Computed values

crystal	space group	theory	remark	result
ScPd5Au2	Pbam	r²SCAN	-	volume of the conventional unit cell 254.7 Å³; number of atoms in the cell 16
Zr2Cu	I4/mcm	PBEsol	-	volume of the conventional unit cell (Z = 4) 220.6 Å³; volume per atom 18.38 Å³
La4RuZn	Cmmm	PBEsol	-	volume of the conventional unit cell 402.5 Å³; number of formula units Z 2
SrCuAs	I4_1md	PET-OMat-S (machine-learned potential)	-	volume of the conventional unit cell (Z = 4) 273.2 Å³; volume per atom 22.77 Å³
Ti2Ta7O9	C2/m	PBE	-	volume of the conventional unit cell (Z = 2) 445.0 Å³
CaNiPdP2	I-4m2	r²SCAN	-	volume of the conventional unit cell 154.4 Å³; number of formula units Z 2
YCuGa5	P4/mmm	PBEsol	-	volume of the conventional unit cell (7 atoms) 122.5 Å³
Rh8Ge	I4/mmm	HSE06	-	volume of the conventional unit cell 244.1 Å³; number of atoms in the cell 18
Ge3SSe2	C2/c	PBEsol	-	volume of the conventional unit cell (Z = 4) 496.3 Å³
moganite-type AlPO4	-	r²SCAN	-	volume of the conventional unit cell (36 atoms) 463.3 Å³
VFe3O6	R3	r²SCAN	not the ground state; doubtful	volume of the conventional unit cell (hexagonal axes, 30 atoms) 301.8 Å³
CsGeP	P6_3mc	r²SCAN+rVV10	-	volume of the conventional unit cell 170.2 Å³; number of atoms in the cell 6
Ca3ZrCAs2	P-6m2	PBE	-	volume of the conventional unit cell (Z = 1) 171.9 Å³
LuGaC	P2_1/m	r²SCAN	-	volume of the conventional unit cell (6 atoms) 90.07 Å³
Cs4Cd3	P63/m	r²SCAN	-	volume of the conventional unit cell 1009 Å³; number of formula units Z 2
Cs2NaYCl6	Fm-3m	SevenNet-l3i5 (machine-learned potential)	-	volume of the conventional unit cell 1299 Å³; number of formula units Z 4; volume per atom 32.47 Å³
Na2Hg2TeSe	C2/m	HSE06	doubtful: it relaxed to a cell whose proportions differ from the given one's by over 8%	volume of the conventional unit cell (24 atoms) 800.5 Å³
Hf3AlN	Cmcm	PET-MAD-S 1.6 (machine-learned potential)	-	volume of the conventional unit cell (20 atoms) 332.1 Å³; volume per atom 16.60 Å³
Mn2FeSi	I-4m2	r²SCAN	-	volume of the conventional unit cell (8 atoms) 95.28 Å³; volume per atom 11.91 Å³
TlSi6	P-3m1	r²SCAN+rVV10	-	volume of the conventional unit cell (14 atoms) 303.1 Å³
Zr5TaAu2	P-4m2	BEEF-vdW	-	volume of the conventional unit cell 165.0 Å³; number of atoms in the cell 8; volume per atom 20.62 Å³
CoSn-type RhPb	-	PBE	-	volume of the conventional unit cell (6 atoms) 129.4 Å³
BaZn2Sb2	P-3m1	r²SCAN	-	volume of the conventional unit cell 145.4 Å³; number of atoms in the cell 5
InGaAlBAs4	I-4	PET-MAD-S 1.6 (machine-learned potential)	-	volume of the conventional unit cell 341.7 Å³; number of formula units Z 2; volume per atom 21.36 Å³
ZrTi3S8	R-3m	HSE06	-	volume of the conventional unit cell (hexagonal axes) 744.5 Å³; number of formula units Z 3
Ti2Sn	P6_3/mmc	PET-OMAD-S (machine-learned potential)	-	volume of the conventional unit cell 106.0 Å³; number of atoms in the cell 6
La3Ge2Si2	Immm	r²SCAN	-	volume of the conventional unit cell 346.2 Å³; number of atoms in the cell 14
zinc-blende BP	F-43m	LDA	-	volume of the conventional unit cell (Z = 4) 90.69 Å³; volume per atom 11.34 Å³
TaPd2Cu	I4/mmm	PET-OMAD-S (machine-learned potential)	-	volume of the conventional unit cell (Z = 2) 114.5 Å³
Sc2GaC2	I4/mmm	PBE	-	volume of the conventional unit cell (Z = 2) 138.6 Å³; volume per atom 13.86 Å³
Cs2CuAl4Si2	I4/mmm	r²SCAN+rVV10	-	volume of the conventional unit cell 424.3 Å³; number of atoms in the cell 18
TlBiGeS4	P2_1/c	r²SCAN+rVV10	-	volume of the conventional unit cell (28 atoms) 713.2 Å³; volume per atom 25.47 Å³